PBEsol predicts that Ag2AuSn (P3m1) has a volume of the unit cell of 75.21 Å³ and a number of atoms in the cell of 4.
SevenNet-0 (machine-learned potential) gives PtCuAl2 (Cm) a unit-cell volume (Z = 2) of 114.6 Å³.
PBEsol gives RbKMg2BiSb (Amm2) a unit cell volume (48 atoms) of 1596 Å³ and a volume per atom of 33.25 Å³.
PBEsol gives CaZn2P2 (P-3m1) a cell volume V of 92.68 Å³ and a number of atoms in the cell of 5.
r2SCAN predicts that Ag8CuSn3 (P3m1) has a unit cell volume (12 atoms) of 233.6 Å³.
HSE06 predicts that Zr5TaRu8AlGa (P2/m) has a volume of the unit cell of 255.7 Å³ and a number of atoms in the cell of 16.
r2SCAN predicts that La2ZrPt4Ge3 (P-4m2) has a cell volume (Z = 1) of 202.5 Å³ and a volume per atom of 20.25 Å³.
mBEEF gives AuSbAs (P3m1) a conventional cell volume of 63.83 Å³ and a number of atoms in the cell of 3.
LDA gives diamond-cubic Ge a unit cell volume (8 atoms) of 182.1 Å³.
vdW-DF3-opt2 gives hexagonal LaBr3 a volume of the unit cell (Z = 2) of 243.8 Å³ and a volume per atom of 30.48 Å³.
r2SCAN predicts that AgGaSe2 (Ibam) has a unit cell volume of 384.9 Å³, a number of formula units Z of 4 and a volume per atom of 24.05 Å³.
r2SCAN gives Cd4ZnS5 (I-4m2) a volume of the conventional unit cell of 483.5 Å³ and a number of formula units Z of 2.
MACE-MPA-0 (machine-learned potential) predicts that MgAgZn2 (Cmmm) has a volume of the conventional unit cell (8 atoms) of 135.7 Å³.
PBEsol predicts that Sn2Nb2O7 (C2/m) has a unit cell volume of 306.1 Å³ and a number of formula units Z of 2.
PET-MAD-S 1.6 (machine-learned potential) predicts that AuP2 (P21/c) has a unit cell volume (Z = 4) of 229.2 Å³.
PBEsol gives Cs2AgPbBrCl5 (I4) a volume of the unit cell of 610.6 Å³ and a number of formula units Z of 2.
r2SCAN+U gives Mn3SiO8 (C2/m) a unit cell volume (Z = 2) of 212.9 Å³ and a volume per atom of 8.870 Å³.
MACE-MPA-0 (machine-learned potential) gives KTiPI (R3m) a unit cell volume (hexagonal axes) of 330.1 Å³ and a number of atoms in the cell of 12.
LDA gives GaAlTeS2 (Cmc21) a cell volume V of 440.8 Å³, a number of atoms in the cell of 20 and a volume per atom of 22.04 Å³.
MACE-MPA-0 (machine-learned potential) predicts that V2TaNbC4 (Pmm2) has a cell volume of 81.80 Å³, a number of formula units Z of 1 and a volume per atom of 10.22 Å³.
r2SCANh predicts that ZnInBS4 (I-4) has a conventional cell volume (Z = 2) of 285.9 Å³ and a volume per atom of 20.42 Å³.
PBEsol+D3 gives MgB2Cl8 (P-3m1) a cell volume V (Z = 1) of 257.6 Å³.
r2SCAN+D3(BJ) predicts that ZrTeBrI (R3m) has a unit cell volume (hexagonal axes) of 395.0 Å³ and a number of formula units Z of 3.
PBE predicts that ordered NbMo1.5W0.5 (P3m1) has a unit cell volume of 98.89 Å³ and a number of atoms in the cell of 6.
PBEsol gives RbIn4I5 (I4/m) a cell volume (Z = 2) of 824.0 Å³.
r2SCAN gives ordered YSc0.5In0.5N2 (Cmmm) a volume of the unit cell (16 atoms) of 215.3 Å³ and a volume per atom of 13.46 Å³.
r2SCAN gives BaMgSi (P21/m) a volume of the unit cell (18 atoms) of 512.5 Å³ and a volume per atom of 28.47 Å³.
PBEsol gives CaLa2RhS4O2 (P-1) a cell volume V of 190.7 Å³, a number of atoms in the cell of 10 and a volume per atom of 19.07 Å³.
PBEsol gives BaPtIn3 (I4mm) a cell volume V (10 atoms) of 261.7 Å³ and a volume per atom of 26.17 Å³.
AM05 predicts that Hf3Pt2 (P-3m1) has a volume of the conventional unit cell (Z = 1) of 101.6 Å³.
r2SCAN predicts that V6MoSi (Pm-3) has a unit cell volume of 107.1 Å³, a number of atoms in the cell of 8 and a volume per atom of 13.39 Å³.
r2SCAN+D3(BJ) predicts that HfZr3S4Se4 (P3m1) has a cell volume V of 287.7 Å³, a number of formula units Z of 1 and a volume per atom of 23.98 Å³.